Rb₃MgH₅ [I4/mcm, tetragonal] by r2SCAN meta-GGA => vibrational contribution to the entropy at 50 K 46.8 J/(mol K), vibrational contribution to the entropy at 100 K 102.6 J/(mol K), vibrational contribution to the entropy at 200 K 180.0 J/(mol K), vibrational contribution to the entropy at 298 K 237.6 J/(mol K), vibrational contribution to the entropy at 600 K 360.9 J/(mol K), vibrational contribution to the entropy at 1000 K 465.3 J/(mol K)
WMnFeGa [F4̄3m, cubic] by PBEsol+DMFT => Sommerfeld coefficient 1.256 mJ/(mol K²)
LaPtAl [Pnma, orthorhombic] by r2SCAN meta-GGA => isochoric molar heat capacity at 50 K 31.5 J/(mol K), isochoric molar heat capacity at 100 K 53.1 J/(mol K), isochoric molar heat capacity at 200 K 67.5 J/(mol K), isochoric molar heat capacity at 298 K 71.4 J/(mol K), isochoric molar heat capacity at 600 K 73.8 J/(mol K), isochoric molar heat capacity at 1000 K 74.4 J/(mol K)
TiCrMnC [P4/mmm, tetragonal], double counting: fixed, bands: r2scan, kelvin: 600 by r²SCAN+DMFT at 600 K with a fixed double counting => magnetic-ion PDOS normalized to the total DOS at the poorer DMFT gap edge (0 when the gap is absent or determined by a wide band) 0.00 %, electronic heat capacity coefficient by DMFT 18.0 mJ/(mol K²)
MnCo₃Al₂ [P4/mmm, tetragonal] by r2SCAN meta-GGA => vibrational contribution to the entropy at 50 K 3.6 J/(mol K), vibrational contribution to the entropy at 100 K 25.2 J/(mol K), vibrational contribution to the entropy at 200 K 85.2 J/(mol K), vibrational contribution to the entropy at 298 K 133.8 J/(mol K), vibrational contribution to the entropy at 600 K 231.0 J/(mol K), vibrational contribution to the entropy at 1000 K 306.0 J/(mol K)
MnPt₆Al [P4/mmm, tetragonal] by r2SCAN meta-GGA => hull distance 14 meV/atom, cohesion energy 5.72 eV/atom, DOS(EF) 0.78 per eV per atom, band-structure Sommerfeld coefficient γ_band 14.72 mJ/(mol K²), ρ 17.52 g/cm3, SOC-corrected formation energy -0.586 eV/atom
rhombohedral trinickel diselenide(0001) (Ni3Se2), d_slab = 4.7 Å by PBEsol+DMFT => Sommerfeld coefficient 33.810 mJ/(mol K²)
FeNi₆Pt₂ [C2/m, monoclinic] by r2SCAN meta-GGA => hull distance 58 meV/atom, cohesion energy 4.97 eV/atom, DOS(EF) 0.86 per eV per atom, band-structure Sommerfeld coefficient γ_band 18.36 mJ/(mol K²), ρ 12.39 g/cm3, SOC-corrected formation energy -0.088 eV/atom
ordered InSb₀.₅As₀.₅ [I4̄2d, tetragonal] by r²SCAN+rVV10 => vibrational contribution to the entropy at 50 K 14.8 J/(mol K), vibrational contribution to the entropy at 100 K 34.6 J/(mol K), vibrational contribution to the entropy at 200 K 63.6 J/(mol K), vibrational contribution to the entropy at 298 K 82.2 J/(mol K), vibrational contribution to the entropy at 600 K 116.4 J/(mol K), vibrational contribution to the entropy at 1000 K 141.6 J/(mol K)
PdSn IMC by r2SCAN meta-GGA => volume change on formation from the elements -8.48 %, ΔHf -111.0 kJ/mol, energy with respect to the most stable combination of other phases -14.6 kJ/mol
Ta4NbMn [P4/mmm] by r2SCAN meta-GGA => hull distance 46 meV/atom, cohesion energy 6.92 eV/atom, DOS(EF) 0.82 per eV per atom, band-structure Sommerfeld coefficient γ_band 11.52 mJ/(mol K²), ρ 14.42 g/cm3, SOC-corrected formation energy -0.010 eV/atom
perovskite-type YRh3B [Pm-3m] by r2SCAN meta-GGA => isochoric molar heat capacity at 50 K 30.0 J/(mol K), isochoric molar heat capacity at 100 K 69.5 J/(mol K), isochoric molar heat capacity at 200 K 97.5 J/(mol K), isochoric molar heat capacity at 298 K 109.0 J/(mol K), isochoric molar heat capacity at 600 K 120.0 J/(mol K), isochoric molar heat capacity at 1000 K 123.0 J/(mol K)